Calculated properties

Calculations on palmierite-type Sr$_3$V$_2$O$_8$ with HSE06 yield a cell volume (hexagonal axes, 39 atoms) of 550.5 Å³.
With SOGGA, we obtain for barium calcium antimonide (BaCaSb) (space group P4/nmm) a cell volume of 212.3 Å³ and a number of atoms in the cell of 6.
With r²SCAN, we obtain for yttrium platinum germanide (Y$_2$Pt$_3$Ge$_5$) (space group Ibam) a cell volume (Z = 4) of 745.6 Å³ and a volume per atom of 18.64 Å³.
Calculations on the Mn-Co-Ni compound MnCoNi (space group P3m1) with PBE yield a cell volume of 33.80 Å³ and a number of formula units Z of 1.
With HISS+SOC, we obtain for the Ba-Mg compound BaMg (space group Fd-3m) a cell volume of 590.2 Å³ and a number of formula units Z of 8.
With MACE-MPA-0 (machine-learned potential), we obtain for hafnium osmium zinc germanide (HfOs$_4$Zn$_2$Ge) (space group P4/mmm) a cell volume (8 atoms) of 118.1 Å³ and a volume per atom of 14.76 Å³.
Calculations on HgFe2S4 (space group Fd-3m) with PBEsol yield a cell volume (56 atoms) of 941.2 Å³.
Calculations on ordered BaPt$_2$In$_{1.5}$Ga$_{0.5}$ (space group P-4m2) with TM yield a cell volume (10 atoms) of 232.3 Å³.
With r²SCAN, we obtain for the Ca-Pd-Zn compound CaPd$_8$Zn$_4$ (space group I4/mmm) a cell volume of 403.0 Å³ and a number of formula units Z of 2.
With PBEsol, we obtain for CsRbLi2Zn2S4 (space group C2) a cell volume of 445.3 Å³ and a number of formula units Z of 2.
With PBEsol, we obtain for barium bismuth oxide (Ba$_3$Bi$_2$O$_6$) (space group I4/mmm) a cell volume (22 atoms) of 416.9 Å³ and a volume per atom of 18.95 Å³.
Calculations on sodium gold gallium fluoride (Na$_2$AuGaF$_6$) (space group C2/m) with LDA yield a cell volume (Z = 2) of 257.1 Å³.
With HSE12, we obtain for Fe7Ir (space group P4/mmm) (remark: doubtful) a cell volume (Z = 1) of 102.6 Å³.
Calculations on thallium strontium bromide (TlSrBr$_3$) (space group P2$_1$/m) with r2SCAN+rVV10 yield a cell volume (10 atoms) of 362.7 Å³ and a volume per atom of 36.27 Å³.
Calculations on Se1 Si1 (space group Imma) with rev-vdW-DF2 yield a cell volume of 211.2 Å³ and a number of atoms in the cell of 8.
With PBE, we obtain for Ge3SiO8 (space group Pmmm) a cell volume (12 atoms) of 111.8 Å³.
Calculations on barium ruthenium hydride (Ba$_2$RuH$_6$) (space group Fm-3m) with r²SCAN yield a cell volume of 518.0 Å³ and a number of atoms in the cell of 36.
Calculations on yttrium rhodium gallium silicide (YRh$_2$GaSi) (space group P4/nmm) with r²SCAN yield a cell volume (10 atoms) of 169.3 Å³.
Calculations on Ce3Pm2HoN6 (space group C2/m) with r²SCAN yield a cell volume of 384.7 Å³ and a number of atoms in the cell of 24.
Calculations on the Ti-Rh-Cu compound Ti$_4$RhCu (space group Cmmm) with r²SCAN yield a cell volume of 182.5 Å³ and a number of formula units Z of 2.
Calculations on silver chromium oxide (Ag$_2$CrO$_2$) (space group P-3m1) with r²SCAN yield a cell volume of 65.15 Å³ and a number of atoms in the cell of 5.
Calculations on lanthanum copper nickel antimonide (La$_2$CuNiSb$_2$) (space group P-6m2) with r²SCAN yield a cell volume of 146.5 Å³ and a number of atoms in the cell of 6.
With r2SCAN+rVV10, we obtain for I2 Si1 Y2 (space group P-3m1) a cell volume of 162.2 Å³ and a number of formula units Z of 1.
Calculations on calcium telluride (CaTe) (space group F-43m) with r²SCAN yield a cell volume (8 atoms) of 354.8 Å³.
Calculations on the Sc-Ir-Cu compound Sc$_2$IrCu (space group Fm-3m) with HSE06 yield a cell volume (16 atoms) of 269.4 Å³.
Calculations on iridium cobalt silicide (IrCoSi$_2$) (space group P2$_1$) with r²SCAN yield a cell volume of 95.99 Å³ and a number of formula units Z of 2.
With r2SCAN+rVV10, we obtain for thallium yttrium selenide (TlYSe$_2$) (space group R3m) a cell volume (hexagonal axes, 12 atoms) of 344.8 Å³.
Calculations on β-LiAl (space group Fd-3m) with PBEsol yield a cell volume (16 atoms) of 252.3 Å³.
Calculations on lutetium cadmium tin oxide (Lu$_6$CdSnO$_{12}$) (space group C2/c) with HSE06 yield a cell volume (80 atoms) of 1106 Å³.
With r²SCAN, we obtain for the Ta-Ir-Pd compound TaIr$_3$Pd$_2$ (space group P4mm) a cell volume (Z = 2) of 178.3 Å³ and a volume per atom of 14.86 Å³.
Calculations on magnesium zinc oxide (Mg$_2$ZnO$_3$) (space group Pmmm) with MACE-MPA-0 (machine-learned potential) yield a cell volume of 118.0 Å³ and a number of formula units Z of 2.
Calculations on NbWMo (space group Fmm2) with SevenNet-l3i5 (machine-learned potential) yield a cell volume of 201.0 Å³ and a number of atoms in the cell of 12.